Calculated properties

With r2SCAN+U, we obtain for CrSnMoO₆ (space group P4₂nm, no. 102) (at T = 600 K) an ω at 50% κph accumulation of 83 cm^-1 and an ω at 90% κph accumulation of 225 cm^-1. Calculations on a pair made of the zinc vacancy and a substitutional lithium impurity at the zinc site in sphalerite zinc(II) selenide with HSE06 hybrid DFT (remark: Li_Zn–v_Zn can rearrange into a lower defect) yield a pair binding energy for EF = Ev + Eg/2 (energy cost of separating the pair) of -0.71 eV, a pair binding energy for n-type limit, EF = Ec (energy cost of separating the pair) of -0.85 eV and a pair binding energy for neutral pair from neutral constituents (energy cost of separating the pair) of 0.70 eV. Calculations on LaRu₃Si₇ (space group R-3c, no. 167) with r2SCAN meta-GGA yield a real permittivity ε′ at 633 nm of 17 and an imaginary permittivity ε″ at 633 nm of 14. Calculations on Ta₅Nb₂Fe (space group Pbam, no. 55) with r2SCAN meta-GGA yield a saturation magnetization of 0.020 T and a spin polarisation P(EF) of -3 %. With r2SCAN meta-GGA, we obtain for Ba2Au2In (space group Cmmm) a N(EF) with SOC of 0.64 per eV per atom. Calculations on CaAl₂GeO₆ (space group R-3, no. 148) with r2SCAN meta-GGA yield a CBM effective mass of 0.47 m_0. With r2SCAN+rVV10 shifted to the HSE06 gap, we obtain for CrSeS (space group P6₃mc, no. 186) a calculated blueshift of the absorption onset from the bandgap of 0.17 eV, a photon energy hν at the 10 per micron onset of direct absorption of 0.86 eV, a direct contribution to the absorption coefficient at 589 nm of 23 per μm and an ideal solar cell efficiency for a 0.5 μm thick absorber with direct absorption only of 17.0 %. Calculations on Sr₂Pd₄Sb₃P (space group P-4m2, no. 115) with r2SCAN meta-GGA yield a zz component of the Sr electric-field-gradient tensor in its principal axis system of -0.38 ×10²¹ V/m², a η of the EFG at Sr of 0.50, a magnitude of e²qQ/h at the Sr site of 2.80 MHz, a highest Sr NQR frequency of 0.457 MHz, a zz component of the P electric-field-gradient tensor in its principal axis system of -4.83 ×10²¹ V/m² and a η of the EFG at P of 0.00. Calculations on a neutral cobalt-on-nickel antisite (site 2 of 3) in CoPt₃Ni₂ (space group C2/m, no. 12) (36-atom supercell, elemental reference states) with r2SCAN meta-GGA yield an energy of formation of -0.12 eV. Calculations on AgAlGeS₄ (space group I-4, no. 82) with r2SCAN meta-GGA yield a hull distance of 8 meV atom⁻¹, an E_coh per atom of 3.85 eV atom⁻¹ and a ρ of 3.50 g/cm3. Calculations on La2S3 (space group C2/m) with r2SCAN+rVV10 shifted to the HSE06 gap yield a refractive index at 589 nm normal to the ab plane of 2.38, a refractive index at 589 nm for light polarized along b of 2.43 and a refractive index n along [100] at λ = 589 nm of 2.44. In experiments on La2S3 (phase not stated), the refractive index is 2.85 (at 589 nm). Calculations on CsAgCl3 (space group I4/mmm) with HSE06 + SOC yield an a-axis electrical conductivity per relaxation time σ/τ of the undoped material at 300 K of 120 ×10¹⁸ per Ω m s, an a-axis electrical conductivity per relaxation time σ/τ of the undoped material at 600 K of 120 ×10¹⁸ per Ω m s, an a-axis electrical conductivity per relaxation time σ/τ of the undoped material at 900 K of 120 ×10¹⁸ per Ω m s, a conductivity-to-relaxation-time ratio (undoped, c direction, 300 K) of 58 ×10¹⁸ per Ω m s, a conductivity-to-relaxation-time ratio (undoped, c direction, 600 K) of 60 ×10¹⁸ per Ω m s and a conductivity-to-relaxation-time ratio (undoped, c direction, 900 K) of 62 ×10¹⁸ per Ω m s.